Computed values

rhombohedral YTiAs<sub>2</sub> (space group R-3m) was studied in r2SCAN, where its energy above hull equals 94 meV/atom, its cohesive energy equals 4.98 eV/atom, its states at Fermi level equals 0.38 per eV per atom, its unenhanced Sommerfeld coefficient equals 3.56 mJ/(mol K²) and its density equals 5.75 g/cm³.
Within r2SCAN, monoclinic MnFeP<sub>2</sub> (space group P2<sub>1</sub>/m) is found to have an energy above hull of 18 meV/atom, a cohesive energy of 4.15 eV/atom, a states at Fermi level of 0.30 per eV per atom, an unenhanced Sommerfeld coefficient of 2.84 mJ/(mol K²) and a density of 6.06 g/cm³.
tetragonal Au<sub>7</sub>ZnIn<sub>2</sub>Sb<sub>2</sub> (space group I4/mmm) was studied in r2SCAN, where its energy above hull equals 76 meV/atom, its cohesive energy equals 3.03 eV/atom, its states at Fermi level equals 0.36 per eV per atom, its unenhanced Sommerfeld coefficient equals 10.2 mJ/(mol K²), its density equals 11.99 g/cm³ and its formation energy with spin-orbit coupling equals -0.096 eV/atom.
trigonal V<sub>4</sub>Ga<sub>2</sub>CN (space group P-3m1) was studied in r2SCAN, where its energy above hull equals 5 meV/atom, its cohesive energy equals 5.32 eV/atom, its states at Fermi level equals 0.56 per eV per atom, its unenhanced Sommerfeld coefficient equals 10.48 mJ/(mol K²) and its density equals 6.59 g/cm³.
Within r2SCAN, Y2Zn5Ge (space group Cmcm) is found to have an energy above hull of 0.0 meV/atom, a cohesive energy of 2.97 eV/atom, a states at Fermi level of 0.34 per eV per atom, an unenhanced Sommerfeld coefficient of 6.40 mJ/(mol K²) and a density of 6.55 g/cm³.
La8Ru2Ir3 (space group C2/m) was studied in r2SCAN, where its energy above hull equals 47 meV/atom, its cohesive energy equals 5.54 eV/atom, its states at Fermi level equals 0.53 per eV per atom, its unenhanced Sommerfeld coefficient equals 16.4 mJ/(mol K²), its density equals 7.82 g/cm³ and its formation energy with spin-orbit coupling equals -0.486 eV/atom.
Experiment gives Y (P63/mmc) a cohesive energy of 101 kcal/mol (298 K) and a density of 4.47 g/cm³. Experiment gives Y (α, P63/mmc) a Sommerfeld coefficient of 7.878 mJ/(mol K²). Within r2SCAN, face-centered cubic yttrium (Y) is found to have an energy above hull of 87 meV/atom, a cohesive energy of 4.03 eV/atom, a states at Fermi level of 1.64 per eV per atom, an unenhanced Sommerfeld coefficient of 3.88 mJ/(mol K²) and a density of 4.45 g/cm³.
Within r2SCAN, tetragonal Pd<sub>2</sub>In<sub>2</sub>Bi (space group P4/mbm) is found to have an energy above hull of 124 meV/atom, a cohesive energy of 3.39 eV/atom, a states at Fermi level of 0.34 per eV per atom, an unenhanced Sommerfeld coefficient of 4.00 mJ/(mol K²), a density of 10.62 g/cm³ and a formation energy with spin-orbit coupling of -0.318 eV/atom.
orthorhombic V<sub>2</sub>FeB<sub>2</sub> (space group Immm) was studied in r2SCAN, where its energy above hull equals 126 meV/atom, its cohesive energy equals 5.89 eV/atom, its states at Fermi level equals 0.43 per eV per atom, its unenhanced Sommerfeld coefficient equals 5.10 mJ/(mol K²) and its density equals 6.33 g/cm³.
orthorhombic BaCu<sub>5</sub>Au<sub>7</sub> (space group Imm2) was studied in r2SCAN, where its energy above hull equals 65 meV/atom, its cohesive energy equals 3.68 eV/atom, its states at Fermi level equals 0.22 per eV per atom, its unenhanced Sommerfeld coefficient equals 6.8 mJ/(mol K²), its density equals 13.79 g/cm³ and its formation energy with spin-orbit coupling equals -0.183 eV/atom.
When Er3Al2 (phase not stated) is measured, the density is 7.339 g/cm³ (X-ray density). tetragonal Er<sub>3</sub>Al<sub>2</sub> (space group P4<sub>2</sub>/mnm) was studied in r2SCAN, where its energy above hull equals 12 meV/atom, its states at Fermi level equals 0.63 per eV per atom, its unenhanced Sommerfeld coefficient equals 7.40 mJ/(mol K²), its density equals 7.43 g/cm³ and its net moment without 4f moments equals 0.00 μB per formula unit.
Mn3YGe2 (space group P6_3/mmc) was studied in r2SCAN, where its energy above hull equals 28 meV/atom, its cohesive energy equals 4.06 eV/atom, its states at Fermi level equals 0.51 per eV per atom, its unenhanced Sommerfeld coefficient equals 7.20 mJ/(mol K²) and its density equals 6.25 g/cm³.
trigonal Rb<sub>3</sub>Ag<sub>2</sub>PbCl<sub>9</sub> (space group P-3m1) was studied in r2SCAN+rVV10, where its energy above hull equals 37 meV/atom, its cohesive energy equals 3.06 eV/atom, its states at Fermi level equals 0.35 per eV per atom, its unenhanced Sommerfeld coefficient equals 12.2 mJ/(mol K²), its density equals 3.92 g/cm³ and its formation energy with spin-orbit coupling equals -1.462 eV/atom.
tetragonal SrIn<sub>2</sub>Al<sub>2</sub> (space group I4/mmm) was studied in r2SCAN, where its energy above hull equals 51 meV/atom, its cohesive energy equals 3.08 eV/atom, its states at Fermi level equals 0.18 per eV per atom, its unenhanced Sommerfeld coefficient equals 2.20 mJ/(mol K²) and its density equals 4.84 g/cm³.
tetragonal Hf<sub>2</sub>Pd<sub>9</sub>Sb (space group P4/mmm) was studied in r2SCAN, where its energy above hull equals 18 meV/atom, its cohesive energy equals 5.06 eV/atom, its states at Fermi level equals 0.28 per eV per atom, its unenhanced Sommerfeld coefficient equals 7.8 mJ/(mol K²), its density equals 12.47 g/cm³ and its formation energy with spin-orbit coupling equals -0.710 eV/atom.
rhombohedral Sr<sub>3</sub>Pd<sub>2</sub>Ag<sub>7</sub> (space group R-3m) was studied in r2SCAN, where its energy above hull equals 55 meV/atom, its cohesive energy equals 3.08 eV/atom, its states at Fermi level equals 0.44 per eV per atom, its unenhanced Sommerfeld coefficient equals 12.4 mJ/(mol K²) and its density equals 7.78 g/cm³.
cubic MgZrPt<sub>2</sub> (space group Fm-3m) was studied in r2SCAN, where its energy above hull equals 26 meV/atom, its cohesive energy equals 5.72 eV/atom, its states at Fermi level equals 0.50 per eV per atom, its unenhanced Sommerfeld coefficient equals 4.68 mJ/(mol K²), its density equals 12.13 g/cm³ and its formation energy with spin-orbit coupling equals -1.006 eV/atom.
AuNi4N (space group C2/c) was studied in r2SCAN, where its energy above hull equals 87 meV/atom, its cohesive energy equals 4.42 eV/atom, its states at Fermi level equals 0.67 per eV per atom, its unenhanced Sommerfeld coefficient equals 9.42 mJ/(mol K²), its density equals 11.12 g/cm³ and its formation energy with spin-orbit coupling equals 0.041 eV/atom.
Cs4NaCa3Br12 (space group Im-3m) was studied in r2SCAN+rVV10, where its energy above hull equals 52 meV/atom, its cohesive energy equals 3.47 eV/atom, its states at Fermi level equals 0.74 per eV per atom, its unenhanced Sommerfeld coefficient equals 34.6 mJ/(mol K²) and its density equals 3.77 g/cm³.
orthorhombic La<sub>3</sub>Pd<sub>2</sub>Ag<sub>9</sub> (space group Immm) was studied in r2SCAN, where its energy above hull equals 48 meV/atom, its cohesive energy equals 3.58 eV/atom, its states at Fermi level equals 0.41 per eV per atom, its unenhanced Sommerfeld coefficient equals 13.6 mJ/(mol K²) and its density equals 8.83 g/cm³.
Within r2SCAN, Ca2Ni4Ge3P (space group P4mm) is found to have an energy above hull of 1 meV/atom, a cohesive energy of 4.43 eV/atom, a states at Fermi level of 0.57 per eV per atom, an unenhanced Sommerfeld coefficient of 13.5 mJ/(mol K²) and a density of 5.93 g/cm³.
Within r2SCAN+rVV10, orthorhombic CaSn<sub>2</sub>Te<sub>4</sub> (space group Cmcm) is found to have an energy above hull of 84 meV/atom, a cohesive energy of 3.37 eV/atom, a states at Fermi level of 0.06 per eV per atom, an unenhanced Sommerfeld coefficient of 1.05 mJ/(mol K²), a density of 5.82 g/cm³ and a formation energy with spin-orbit coupling of -0.627 eV/atom.
NiGeP (space group Pmn21) was studied in r2SCAN, where its energy above hull equals 60 meV/atom, its cohesive energy equals 4.24 eV/atom, its states at Fermi level equals 0.15 per eV per atom, its unenhanced Sommerfeld coefficient equals 1.11 mJ/(mol K²) and its density equals 6.23 g/cm³.
Within r2SCAN, La2Cu3Ag (space group Fmmm) is found to have an energy above hull of 20 meV/atom, a cohesive energy of 3.94 eV/atom, a states at Fermi level of 0.59 per eV per atom, an unenhanced Sommerfeld coefficient of 8.34 mJ/(mol K²) and a density of 7.31 g/cm³.